{"formula": "Li3Rh2NpSe6", "sg": "C2/m, #12", "xc": "DFT-r2SCAN", "net magnetic moment [μB per atom]": 0.0}
{"formula": "TaCoAl2", "sg": "P4/mmm", "xc": "DFT-r2SCAN", "net magnetic moment [μB per atom]": 0.0}